DFT (r2SCAN) gives Au3 Ba2 Pd1 Zn4 (P4̄m2) an absorption cross section per unit volume of a small sphere in water from 400 to 700 nm of 24 μm²/μm³ and an absorption cross section per unit volume of a small sphere in water from 700 to 1350 nm of 4.8 μm²/μm³.
hybrid DFT (HSE06) gives chalcopyrite CuGaSe₂ a lowest Γ-point phonon frequency excluding acoustic modes (imaginary reported as negative) of 63.92 cm⁻¹.
LDA (VWN) gives C1 Te2 (Cmce) (under 6 GPa) a calculated energy band gap of 0.00 eV.
DFT (r2SCAN) gives Sr4Ag2N (I4/mmm) a shortest Sr–N distance of 2.58 Å and a shortest Sr–Ag distance of 3.23 Å.
DFT (r2SCAN) gives BaMg3TiN4 (Cm) a k²_max (thickness-shear mode) of 0.7 %, a maximum clamped-film piezoelectric constant e31,f of 0.41 C/m² and a largest energy harvesting figure of merit e31,f²/ε of 1.3 GPa.
r2SCAN+rVV10 gives As4 Cd1 In4 S1 (R3m) (remark: may be too low, without LO-TO splitting) a phonon cutoff frequency of 320 cm⁻¹.
r2SCAN+DMFT at 600 K with a fixed double counting, paramagnetic predicts that Nb3Mn3ZnGeSi (P-6) (double counting: fixed, bands: r2scan, kelvin: 600) has a DMFT spectral gap in the paramagnetic state of 0.0 eV and a largest DMFT instantaneous on-site magnetic moment (z component) of 2.30 μ_B.
r2SCAN+rVV10 gives Ag2 Mg1 P2 S6 (C2/c) an effective mass of electrons in the layer plane of 0.25 m0, an electron DOS effective mass of 0.99 m0, a CB effective density of states at room temperature of 2.5e+19 per cm³, an energy separation to the next conduction band of 0.00 eV, a hole mass of 1.4 m0 and a mh* (∥ layers) of 1.0 m0.